{"compound": "boron nitride", "space_group": "No. 216", "system": "complex formed by B-site Be and a vacancy on the N sublattice", "method": "HSE06 hybrid DFT", "remark": "Be_B–v_N(-2) has rearranged away from the named sites; shallow levels aren't counted", "q_min (most negative stable charge) [e]": -2}
{"compound": "zinc-blende Si₀.₅Ge₀.₅", "system": "complex formed by Si-site As and a vacancy on the Ge sublattice, an ordered alloy", "method": "HSE06 hybrid DFT", "remark": "As_Si–v_Ge(-2) can rearrange into a lower defect; shallow levels aren't counted", "q_min (most negative stable charge) [e]": -2}
{"compound": "c-indium oxide", "system": "interstitial F atom", "method": "HSE06 hybrid DFT", "remark": "F_i can rearrange into a lower defect; shallow levels aren't counted", "q_min (most negative stable charge) [e]": -1}
{"compound": "wurtzite GaN", "space_group": "P63mc", "system": "In on Ga's site next to interstitial N", "method": "HSE06 hybrid DFT", "remark": "In_Ga–N_i(-1) is lower with its parts further apart; shallow levels aren't counted", "q_min (most negative stable charge) [e]": -1}